[r2SCAN meta-GGA] K1 Na1 O5 Pr1 Ta1 (No. 129): electron Frohlich coupling = 3.80, electron polaron binding = 198 meV, electron polaron mass = 2.2 m_e, hole Frohlich coupling = 6.54, mean longitudinal polar phonon = 50 meV
[r2SCAN+U+rVV10] Ag1 Br6 K1 Mn1 (No. 149): electron density of states mass = 5.6 m_e, effective density of conduction states at 300 K = 3.4e+20 per cm³, distance to the next conduction band of its spin = 0.15 eV, hole mass = 7.8 m_e, hole density of states mass = 7.7 m_e, effective density of valence states at 300 K = 5.4e+20 per cm³
[r2SCAN+rVV10] Pb3Sb2Te2S4 (R-3m): field gradient Vzz (Sb) = -1.94 ×10²¹ V/m², field gradient's asymmetry (Sb) = 0.00, quadrupole coupling size (Sb) = 25.5 MHz, highest NQR line (Sb) = 7.65 MHz, field gradient Vzz (Te) = -2.67 ×10²¹ V/m², field gradient's asymmetry (Te) = 0.00
[r2SCAN+rVV10] C11H11N5O7 (No. 2): electrons per atom (filled shells, N 2p) = 2.3, band centre from the valence band top (filled shells, N 2p) = -7.09 eV